Calculated properties

| crystal | symmetry | theory | rate of energy dissipation of a hot electron by POP scattering [eV/ps] | Fröhlich phonon emission time of a hot electron [fs] | hot-carrier effective mass for electrons [m₀] | hot-hole energy loss rate via polar optical phonon emission [eV/ps] | polar LO-phonon emission time τ_em of hot holes [fs] | hot-carrier effective mass (holes) [m₀] |
|---|---|---|---|---|---|---|---|---|
| Li₂CdSe₂ | #160 | r²SCAN+rVV10 | 1.863 | 15.5 | 0.196 | 4.126 | 7.0 | 1.086 |